Simulation summary

When ZrIn$_{2}$I$_{6}$ (space group P4/mnc, tetragonal) is calculated with r2SCAN+rVV10, the mass of iodine liberated in step 1 relative to initial sample mass is 58.6 %.